Computed values

DFT-r2SCAN gives Sr$_{3}$Cu$_{2}$Fe$_{2}$O$_{5}$Se$_{2}$ in I4/mmm, No. 139 a Sr c-axis RMS displacement at 298 K of 0.103 Å, an rms displacement of Sr perpendicular to c at 298 K of 0.088 Å, a Cu c-axis RMS displacement at 298 K of 0.125 Å, an rms displacement of Cu perpendicular to c at 298 K of 0.142 Å, a Fe c-axis RMS displacement at 298 K of 0.072 Å and an rms displacement of Fe perpendicular to c at 298 K of 0.072 Å.

DFT-r2SCAN predicts that Mg$_{2}$Ge$_{3}$O$_{8}$ in C2/m, No. 12 has a Mg a-axis RMS displacement at 298 K of 0.070 Å, a r.m.s. amplitude of vibration of magnesium parallel to the b axis at 298 K of 0.069 Å, a Mg c-axis RMS displacement at 298 K of 0.081 Å, a Ge a-axis RMS displacement at 298 K of 0.066 Å, a r.m.s. amplitude of vibration of germanium parallel to the b axis at 298 K of 0.054 Å and a Ge c-axis RMS displacement at 298 K of 0.057 Å.

DFT-r2SCAN gives WRu$_{3}$ in Pmmn, No. 59 a W a-axis RMS displacement at 298 K of 0.058 Å, a r.m.s. amplitude of vibration of tungsten parallel to the b axis at 298 K of 0.053 Å, a W c-axis RMS displacement at 298 K of 0.054 Å, a Ru a-axis RMS displacement at 298 K of 0.055 Å, a r.m.s. amplitude of vibration of ruthenium parallel to the b axis at 298 K of 0.052 Å and a Ru c-axis RMS displacement at 298 K of 0.052 Å.

DFT-r2SCAN predicts that K$_{2}$ScSi$_{4}$O$_{10}$F in I4/m, No. 87 has an O c-axis RMS displacement at 298 K of 0.109 Å, an rms displacement of O perpendicular to c at 298 K of 0.110 Å, a F c-axis RMS displacement at 298 K of 0.068 Å and an rms displacement of F perpendicular to c at 298 K of 0.156 Å.

DFT-r2SCAN predicts that Rb$_{2}$Zr(IO$_{3}$)$_{6}$ in R$\bar{3}$, No. 148 has an O c-axis RMS displacement at 298 K of 0.134 Å and an rms displacement of O perpendicular to c at 298 K of 0.137 Å.

DFT-r2SCAN gives La$_{2}$O$_{2}$(O$_{2}$) in C2/m, No. 12 a La a-axis RMS displacement at 298 K of 0.067 Å, a r.m.s. amplitude of vibration of lanthanum parallel to the b axis at 298 K of 0.069 Å, a La c-axis RMS displacement at 298 K of 0.068 Å, an O a-axis RMS displacement at 298 K of 0.085 Å, a r.m.s. amplitude of vibration of oxygen parallel to the b axis at 298 K of 0.092 Å and an O c-axis RMS displacement at 298 K of 0.087 Å.

DFT-r2SCAN gives Sc$_{2}$Se$_{2}$S in Immm, No. 71 a Sc a-axis RMS displacement at 298 K of 0.082 Å, a r.m.s. amplitude of vibration of scandium parallel to the b axis at 298 K of 0.092 Å, a Sc c-axis RMS displacement at 298 K of 0.096 Å, a Se a-axis RMS displacement at 298 K of 0.086 Å, a r.m.s. amplitude of vibration of selenium parallel to the b axis at 298 K of 0.076 Å and a Se c-axis RMS displacement at 298 K of 0.096 Å.

DFT-r2SCAN predicts that Ca(SCN)$_{2}$ in C2/c, No. 15 has a Ca a-axis RMS displacement at 298 K of 0.134 Å, a r.m.s. amplitude of vibration of calcium parallel to the b axis at 298 K of 0.109 Å, a Ca c-axis RMS displacement at 298 K of 0.107 Å, a C a-axis RMS displacement at 298 K of 0.126 Å, a r.m.s. amplitude of vibration of carbon parallel to the b axis at 298 K of 0.111 Å and a C c-axis RMS displacement at 298 K of 0.113 Å.

r2SCAN+U predicts that MnTiO$_{4}$ in P2$_{1}$/c, No. 14 has a Mn a-axis RMS displacement at 298 K of 0.052 Å, a r.m.s. amplitude of vibration of manganese parallel to the b axis at 298 K of 0.054 Å, a Mn c-axis RMS displacement at 298 K of 0.053 Å, a Ti a-axis RMS displacement at 298 K of 0.067 Å, a r.m.s. amplitude of vibration of titanium parallel to the b axis at 298 K of 0.069 Å and a Ti c-axis RMS displacement at 298 K of 0.066 Å.

r2SCAN+U predicts that Na2Co(HPO3)2 in P212121 has a Na a-axis RMS displacement at 298 K of 0.147 Å, a r.m.s. amplitude of vibration of sodium parallel to the b axis at 298 K of 0.145 Å, a Na c-axis RMS displacement at 298 K of 0.120 Å, a Co a-axis RMS displacement at 298 K of 0.085 Å, a r.m.s. amplitude of vibration of cobalt parallel to the b axis at 298 K of 0.088 Å and a Co c-axis RMS displacement at 298 K of 0.088 Å.

r2SCAN+U gives Mn$_{3}$TeO$_{6}$ in R$\bar{3}$, No. 148 a Mn c-axis RMS displacement at 298 K of 0.082 Å, an rms displacement of Mn perpendicular to c at 298 K of 0.079 Å, a Te c-axis RMS displacement at 298 K of 0.061 Å, an rms displacement of Te perpendicular to c at 298 K of 0.060 Å, an O c-axis RMS displacement at 298 K of 0.086 Å and an rms displacement of O perpendicular to c at 298 K of 0.086 Å.

DFT-r2SCAN gives Ti5GaSb2 in I4/mcm a Ti c-axis RMS displacement at 298 K of 0.077 Å, an rms displacement of Ti perpendicular to c at 298 K of 0.073 Å, a Ga c-axis RMS displacement at 298 K of 0.065 Å, an rms displacement of Ga perpendicular to c at 298 K of 0.075 Å, a Sb c-axis RMS displacement at 298 K of 0.082 Å and an rms displacement of Sb perpendicular to c at 298 K of 0.066 Å.

r2SCAN+rVV10 predicts that C2H3K2O5P in P21/c has an O a-axis RMS displacement at 298 K of 0.130 Å, a r.m.s. amplitude of vibration of oxygen parallel to the b axis at 298 K of 0.138 Å and an O c-axis RMS displacement at 298 K of 0.155 Å.

DFT-r2SCAN predicts that layered perovskite LiLaTiO$_{4}$ has an O c-axis RMS displacement at 298 K of 0.094 Å and an rms displacement of O perpendicular to c at 298 K of 0.086 Å.

r2SCAN+U gives Ba$_{3}$Mn$_{2}$V$_{4}$O$_{14}$F$_{2}$ in C2/m, No. 12 a F a-axis RMS displacement at 298 K of 0.113 Å, a r.m.s. amplitude of vibration of fluorine parallel to the b axis at 298 K of 0.101 Å and a F c-axis RMS displacement at 298 K of 0.111 Å.

r2SCAN+U gives Ca$_{5}$CoO$_{6}$ in C2/m, No. 12 a Ca a-axis RMS displacement at 298 K of 0.070 Å, a r.m.s. amplitude of vibration of calcium parallel to the b axis at 298 K of 0.070 Å, a Ca c-axis RMS displacement at 298 K of 0.070 Å, a Co a-axis RMS displacement at 298 K of 0.097 Å, a r.m.s. amplitude of vibration of cobalt parallel to the b axis at 298 K of 0.089 Å and a Co c-axis RMS displacement at 298 K of 0.086 Å.

r2SCAN+rVV10 predicts that Sr$_{6}$SeS$_{5}$ in C2/m, No. 12 has a S a-axis RMS displacement at 298 K of 0.093 Å, a r.m.s. amplitude of vibration of sulfur parallel to the b axis at 298 K of 0.093 Å and a S c-axis RMS displacement at 298 K of 0.093 Å.

DFT-r2SCAN gives Cs$_{2}$CuF$_{4}$ in Cmce, No. 64 a F a-axis RMS displacement at 298 K of 0.132 Å, a r.m.s. amplitude of vibration of fluorine parallel to the b axis at 298 K of 0.147 Å and a F c-axis RMS displacement at 298 K of 0.147 Å.

r2SCAN+rVV10 gives Ca$_{3}$MgTe$_{4}$ in P4/mmm, No. 123 a Ca c-axis RMS displacement at 298 K of 0.111 Å, an rms displacement of Ca perpendicular to c at 298 K of 0.107 Å, a Mg c-axis RMS displacement at 298 K of 0.125 Å, an rms displacement of Mg perpendicular to c at 298 K of 0.247 Å, a Te c-axis RMS displacement at 298 K of 0.103 Å and an rms displacement of Te perpendicular to c at 298 K of 0.108 Å.

DFT-r2SCAN gives α-Cu$_{2}$As$_{2}$O$_{7}$ an O a-axis RMS displacement at 298 K of 0.132 Å, a r.m.s. amplitude of vibration of oxygen parallel to the b axis at 298 K of 0.104 Å and an O c-axis RMS displacement at 298 K of 0.137 Å.

r2SCAN+rVV10 gives Sr$_{4}$SbNTe in Cmcm, No. 63 a Sr a-axis RMS displacement at 298 K of 0.110 Å, a r.m.s. amplitude of vibration of strontium parallel to the b axis at 298 K of 0.109 Å, a Sr c-axis RMS displacement at 298 K of 0.110 Å, a Sb a-axis RMS displacement at 298 K of 0.104 Å, a r.m.s. amplitude of vibration of antimony parallel to the b axis at 298 K of 0.091 Å and a Sb c-axis RMS displacement at 298 K of 0.104 Å.

DFT-r2SCAN gives BaPd$_{2}$As$_{2}$ in P4/mmm, No. 123 a Ba c-axis RMS displacement at 298 K of 0.119 Å, an rms displacement of Ba perpendicular to c at 298 K of 0.100 Å, a Pd c-axis RMS displacement at 298 K of 0.146 Å, an rms displacement of Pd perpendicular to c at 298 K of 0.108 Å, an As c-axis RMS displacement at 298 K of 0.102 Å and an rms displacement of As perpendicular to c at 298 K of 0.101 Å.

r2SCAN+U gives La$_{3}$MoO$_{7}$ in P2$_{1}$2$_{1}$2$_{1}$, No. 19 a La a-axis RMS displacement at 298 K of 0.083 Å, a r.m.s. amplitude of vibration of lanthanum parallel to the b axis at 298 K of 0.071 Å, a La c-axis RMS displacement at 298 K of 0.070 Å, a Mo a-axis RMS displacement at 298 K of 0.069 Å, a r.m.s. amplitude of vibration of molybdenum parallel to the b axis at 298 K of 0.056 Å and a Mo c-axis RMS displacement at 298 K of 0.060 Å.

r2SCAN+U predicts that βII-Li$_{2}$MnSiO$_{4}$ has a Li a-axis RMS displacement at 298 K of 0.102 Å, a r.m.s. amplitude of vibration of lithium parallel to the b axis at 298 K of 0.099 Å, a Li c-axis RMS displacement at 298 K of 0.105 Å, a Mn a-axis RMS displacement at 298 K of 0.077 Å, a r.m.s. amplitude of vibration of manganese parallel to the b axis at 298 K of 0.094 Å and a Mn c-axis RMS displacement at 298 K of 0.092 Å.